First-principles data

| Crystal | Symmetry | Method | Result |
|---|---|---|---|
| Mg3Ir2PdIn3 | P-62m | r2SCAN | volume of the unit cell (Z = 1) 161.6 Å³ |
| CsSbTeO6 | Imma | r2SCANh | cell volume 529.9 Å³; number of atoms in the cell 36 |
| CuV2S6 | C2/m | rev-vdW-DF2 | unit cell volume 321.1 Å³; number of formula units Z 2 |
| Ba₃Sb₂ | P3̄m1 | PET-OMat-S (machine-learned potential) | cell volume (Z = 1) 227.8 Å³; volume per atom 45.56 Å³ |
| Ta₃Ru | P4/mmm | r2SCAN | cell volume V 67.20 Å³; number of formula units Z 1; volume per atom 16.80 Å³ |
| Ba₂Rh₅Sb₄ | Fmmm | r2SCAN | volume of the unit cell 1022 Å³; number of atoms in the cell 44; volume per atom 23.22 Å³ |
| Ti₆Ga₂As | P6̄2m | r2SCAN | volume of the unit cell (9 atoms) 147.1 Å³ |
| ZrB | R3̄m | r2SCAN | volume of the conventional unit cell (hexagonal axes, 12 atoms) 166.9 Å³ |
| CaPdPtGa₂ | I4̄m2 | r2SCAN | volume of the conventional unit cell (10 atoms) 186.0 Å³ |
| Pb₂CGe | P4̄m2 | PBE+D3(BJ) | conventional cell volume (4 atoms) 100.3 Å³; volume per atom 25.07 Å³ |
| FeCo₇ | Fm3̄m | r2SCAN | volume of the unit cell (Z = 4) 350.7 Å³ |
| Sb | P4/mmm | CHGNet 0.3.0 (machine-learned potential) | cell volume V (1 atom) 30.24 Å³ |
| Ag₂In₄BiSbTe₄ | C222 | PBEsol | unit cell volume (Z = 2) 818.6 Å³; volume per atom 34.11 Å³ |
| K₂Cr₃F₉ | Amm2 | r2SCAN+U | unit cell volume 404.3 Å³; number of atoms in the cell 28 |
| CdZn₇Te₈ | P3m1 | MACE-MPA-0 (machine-learned potential) | volume of the unit cell 491.4 Å³; number of formula units Z 1 |
| VSi | Cmmm | PET-OMat-S (machine-learned potential) | cell volume (Z = 2) 51.90 Å³ |
| AgMg₂GaSe₄ | Pmn2₁ | LDA | unit cell volume 402.3 Å³; number of atoms in the cell 16 |
| PdSeS | P2₁3 | MACE-MPA-0 (machine-learned potential) | unit cell volume 228.0 Å³; number of atoms in the cell 12 |
| Sr₃Ga₃SiGe₂H₃ | R3 | LDA | unit cell volume (hexagonal axes) 637.3 Å³; number of atoms in the cell 36 |
| K₃Na₂Hf₃Ti₄Te₁₄ | P3̄m1 | r2SCAN | cell volume 781.3 Å³; number of atoms in the cell 26 |
| MgZn3O4 | Cm | rigid-ion Morse (force field) | cell volume (16 atoms) 187.8 Å³; volume per atom 11.73 Å³ |
| HfGeN2 | P-6m2 | PBE | cell volume 50.89 Å³; number of atoms in the cell 4 |
| MgNi2In | P63/mmc | SevenNet-0 (machine-learned potential) | unit cell volume (8 atoms) 122.9 Å³; volume per atom 15.36 Å³ |
| NaPF6 | Fm-3m | r2SCAN | cell volume V (32 atoms) 467.2 Å³ |